Calculated properties

| Crystal | Space group | Case | observed | Functional | Remark | Result |
|---|---|---|---|---|---|---|
| T2-Al2MgC2 | - | +1.6% biaxial strain in the (11-20) plane | - | PBE+D3(BJ) | - | energy relative to the unstrained structure 5.217 meV per atom; mean in-plane stress σ_∥ (positive = tensile) 4.747 GPa |
| CdGeTeO6 | P312, no. 149 | - | - | HSE06 hybrid DFT | - | magnetization M 0.00 μB per atom |
| NaPdF4 | P21/c | - | - | DFT (PBE) | - | volume per atom 14.4 Å3/atom |
| V9Mn2K2O17 | P1, no. 1 | - | - | r2SCAN+U | the magnetic order is undecided | magnetization M 0.17 μB per atom |
| TiAu2Al | Fm-3m | - | - | DFT (PBEsol) | - | D(E) averaged from about 0.2 eV below to about 0.2 eV above E_F 0.583 states/eV per atom; Voigt–Reuss–Hill shear modulus 30.10 GPa; aggregate Young's modulus Y (VRH) 84.90 GPa; single-crystal elastic constant C11 167.2 GPa; single-crystal elastic constant C12 152.3 GPa; single-crystal elastic constant C44 68.82 GPa |
| rhombohedral perovskite rubidium germanium iodide | - | -3% biaxial strain in the (10-10) plane | - | DFT (PBEsol) | doubtful: the gap is so narrow that the bands may be crossed or inverted | computed smallest valence-to-conduction band gap at the same k-point 0.044 eV |
| TlSe-type thallium indium disulfide | - | - | - | r2SCAN+rVV10 | - | density 6.29 g/cm^3; formation energy with respect to competing phases 31 meV per atom; cohesive energy per atom 3.47 eV atom⁻¹ |
| SnPdAu2 | P-6m2, no. 187 | - | - | DFT (PBEsol) | without LO-TO splitting | top zone-centre optical mode 172 cm-1 |
| Rb3CaAsI2 | R3m | - | - | r2SCAN meta-GGA | - | volume per atom 44.5 Å3/atom |
| HfZrN2 | R3m | - | - | rVV10 | - | enthalpy of formation -1.53 eV atom⁻¹ |
| Pb2PoSe | R-3m | - | - | r2SCAN, of the electrons alone, at long wavelengths | - | birefringence δ 0.192; RI 5.000 |
| Cu2Ti4P3 | Amm2, no. 38 | - | - | r2SCAN meta-GGA | - | enthalpy of formation -0.92 eV atom⁻¹ |
| SrBaNCl | R-3m, no. 166 | - | - | HSE06 hybrid DFT | - | computed direct band gap 2.36 eV |
| EuLiF3 | P6_3/m, no. 176 | - | - | r2SCAN meta-GGA | - | maximum local magnetic moment 6.79 μ_B; saturation magnetization 1.44 T; energetic preference for ferromagnetism over the lowest-lying alternative ordering 2 meV per magnetic atom |
| cesium pertechnetate | Pnma, no. 62 | - | - | r2SCAN meta-GGA | - | magnetization M 0.00 μB per atom |
| NbWHfN3 | Imm2, no. 44 | - | - | PET-MAD-S 1.6 (machine-learned potential) | - | lowest zone-centre optic mode frequency (negative when imaginary) -94.98 cm-1 |
| antifluorite magnesium plumbide | - | - | bulk modulus = 38.6 GPa | DFT (PBEsol) | - | bulk modulus B_0 39 GPa |
| Ta2Se3S3 | P21/m | - | - | vdW-DF3-opt2 | - | energy of exfoliation 24.8 meV Å⁻² |
| MnIn3P3Se | R3m | - | - | HSE06 hybrid DFT | - | computed direct band gap 1.43 eV |
| TaBaLiSe4 | I222, no. 23 | - | - | r2SCANh | - | volume per atom 30.4 Å3/atom |
| AuLaGe | P6_3mc, no. 186 | -0.75% biaxial strain in the (0001) plane | - | r2SCAN+SOC | doubtful | D(E) averaged from about 0.2 eV below to about 0.2 eV above E_F 0.271 states/eV per atom |
| D022 titanium trialuminide | - | - | - | WC | - | D(E) averaged from about 0.2 eV below to about 0.2 eV above E_F 0.436 states/eV per atom; Fermi velocity averaged over the Fermi surface 4.643 10⁵ m/s |
| TaCu2KS4 | Ama2, no. 40 | - | - | r2SCAN meta-GGA | - | volume per atom 23.7 Å3/atom |
| SCl5PO | P-1, no. 2 | - | - | r2SCAN+D4 | - | computed band gap 2.45 eV |